Calculated properties

Task: estimate the PBEsol+DMFT at 600 K with a fixed double counting, paramagnetic result for 2H-NbSe₂.
Answer: band gap of the paramagnetic state from DMFT 0.0 eV, mass enhancement m*/m from DFT+DMFT 1.21, Sommerfeld coefficient γ per formula unit from DMFT 8.5 mJ/(mol K²), largest DMFT instantaneous on-site magnetic moment (z component) 1.71 μB and largest persistent on-site moment along one axis in the paramagnetic DMFT solution 0.29 μB
In the lab, it shows a band gap of 0 eV (2H, a metal, no gap) and a Sommerfeld coefficient of 18.51 mJ/(mol K²) (2H).

Task: estimate the PBEsol+DMFT result for Hf₃TiN (Pm3̄m, cubic).
Answer: Sommerfeld coefficient γ 15.020 mJ/(mol K²)